Calculated properties

Q: What does r2SCAN give for CaB6O10 (P21/c)?
A: The Ca RMS displacement per axis at 298 K is 0.100 Å, the B RMS displacement per axis at 298 K is 0.084 Å and the O RMS displacement per axis at 298 K is 0.097 Å.

Q: What does r2SCAN give for Li2Cu2TeO6 (C2/m)?
A: The Li RMS displacement per axis at 298 K is 0.136 Å, the Cu RMS displacement per axis at 298 K is 0.087 Å, the Te RMS displacement per axis at 298 K is 0.062 Å and the O RMS displacement per axis at 298 K is 0.084 Å.

Q: What does r2SCAN give for magnesium selenate (Pnma)?
A: The Mg RMS displacement per axis at 298 K is 0.096 Å, the Se RMS displacement per axis at 298 K is 0.072 Å and the O RMS displacement per axis at 298 K is 0.096 Å.

Task: estimate the r2SCAN result for lithium tetrahydroxyborate (Pbca).
Answer: Li RMS displacement per axis at 298 K 0.118 Å, H RMS displacement per axis at 298 K 0.157 Å, B RMS displacement per axis at 298 K 0.096 Å and O RMS displacement per axis at 298 K 0.113 Å

Task: estimate the r2SCAN result for Gd4GeO8 (Pnma).
Answer: Gd RMS displacement per axis at 298 K 0.071 Å, Ge RMS displacement per axis at 298 K 0.069 Å and O RMS displacement per axis at 298 K 0.091 Å

Task: estimate the r²SCAN+rVV10 result for Gd6NiTe2 (P-62m).
Answer: Gd RMS displacement per axis at 298 K 0.096 Å, Ni RMS displacement per axis at 298 K 0.126 Å and Te RMS displacement per axis at 298 K 0.090 Å

Q: What does r2SCAN give for PtAlCrO6 (P42nm)?
A: The Pt RMS displacement per axis at 298 K is 0.043 Å, the Al RMS displacement per axis at 298 K is 0.058 Å, the Cr RMS displacement per axis at 298 K is 0.052 Å and the O RMS displacement per axis at 298 K is 0.064 Å.

Q: What does r2SCAN give for GaAl2N3 (Cm)?
A: The Ga RMS displacement per axis at 298 K is 0.056 Å, the Al RMS displacement per axis at 298 K is 0.056 Å and the N RMS displacement per axis at 298 K is 0.059 Å.

Task: estimate the r²SCAN+rVV10 result for BaGe2As2 (P42mc).
Answer: Ba RMS displacement per axis at 298 K 0.118 Å, Ge RMS displacement per axis at 298 K 0.092 Å and As RMS displacement per axis at 298 K 0.098 Å

Q: What does r²SCAN+rVV10 give for CdZnTe2 (I-42d)?
A: The Cd RMS displacement per axis at 298 K is 0.142 Å, the Zn RMS displacement per axis at 298 K is 0.132 Å and the Te RMS displacement per axis at 298 K is 0.117 Å.

Q: What does r²SCAN+U give for Ag6CoF12 (P-1)?
A: The Ag RMS displacement per axis at 298 K is 0.130 Å, the Co RMS displacement per axis at 298 K is 0.101 Å and the F RMS displacement per axis at 298 K is 0.163 Å.

Task: estimate the r2SCAN result for MgZnNI (Pnma).
Answer: Mg RMS displacement per axis at 298 K 0.119 Å, Zn RMS displacement per axis at 298 K 0.112 Å, N RMS displacement per axis at 298 K 0.091 Å and I RMS displacement per axis at 298 K 0.116 Å

Task: estimate the r2SCAN result for Sr5O(PO4)3 (P6_3/m).
Answer: Sr RMS displacement per axis at 298 K 0.090 Å, P RMS displacement per axis at 298 K 0.074 Å and O RMS displacement per axis at 298 K 0.118 Å

Task: estimate the r²SCAN+rVV10 result for lanthanum oxide iodide (P4/nmm).
Answer: La RMS displacement per axis at 298 K 0.085 Å, O RMS displacement per axis at 298 K 0.094 Å and I RMS displacement per axis at 298 K 0.113 Å

Q: What does r2SCAN give for KYCu2O4 (P4/mmm)?
A: The K RMS displacement per axis at 298 K is 0.104 Å, the Y RMS displacement per axis at 298 K is 0.070 Å, the Cu RMS displacement per axis at 298 K is 0.070 Å and the O RMS displacement per axis at 298 K is 0.084 Å.

Q: What does r2SCAN give for cubic double perovskite strontium aluminum tantalate?
A: The Sr RMS displacement per axis at 298 K is 0.077 Å, the Al RMS displacement per axis at 298 K is 0.056 Å, the Ta RMS displacement per axis at 298 K is 0.049 Å and the O RMS displacement per axis at 298 K is 0.082 Å.

Task: estimate the r²SCAN+rVV10 result for AgCd2InS4 (Cm).
Answer: Ag RMS displacement per axis at 298 K 0.214 Å, Cd RMS displacement per axis at 298 K 0.155 Å, In RMS displacement per axis at 298 K 0.135 Å and S RMS displacement per axis at 298 K 0.144 Å

Q: What does r²SCAN+U give for olivine FePO4 (Pnma)?
A: The Fe RMS displacement per axis at 298 K is 0.071 Å, the P RMS displacement per axis at 298 K is 0.066 Å and the O RMS displacement per axis at 298 K is 0.084 Å.

Task: estimate the r2SCAN result for Sr2BiRuO6 (P2_1/c).
Answer: Sr RMS displacement per axis at 298 K 0.096 Å, Bi RMS displacement per axis at 298 K 0.084 Å, Ru RMS displacement per axis at 298 K 0.060 Å and O RMS displacement per axis at 298 K 0.106 Å

Task: estimate the r2SCAN result for TlPdF3 (Pm-3m).
Answer: Tl RMS displacement per axis at 298 K 0.167 Å, Pd RMS displacement per axis at 298 K 0.081 Å and F RMS displacement per axis at 298 K 0.166 Å

Task: estimate the r²SCAN+U+rVV10 result for caesium hexachloromolybdate(IV) (Fm-3m).
Answer: Cs RMS displacement per axis at 298 K 0.162 Å, Mo RMS displacement per axis at 298 K 0.137 Å and Cl RMS displacement per axis at 298 K 0.161 Å

Task: estimate the r2SCAN result for Y2Ge2O7 (P43212).
Answer: Y RMS displacement per axis at 298 K 0.067 Å, Ge RMS displacement per axis at 298 K 0.065 Å and O RMS displacement per axis at 298 K 0.090 Å

Q: What does r2SCAN give for Cu2(PO4)(OH) (P21/c)?
A: The Cu RMS displacement per axis at 298 K is 0.103 Å, the H RMS displacement per axis at 298 K is 0.164 Å, the P RMS displacement per axis at 298 K is 0.077 Å and the O RMS displacement per axis at 298 K is 0.106 Å.

Task: estimate the r2SCAN result for Ba3Y(BO3)3 (R-3).
Answer: Ba RMS displacement per axis at 298 K 0.089 Å, Y RMS displacement per axis at 298 K 0.075 Å, B RMS displacement per axis at 298 K 0.083 Å and O RMS displacement per axis at 298 K 0.102 Å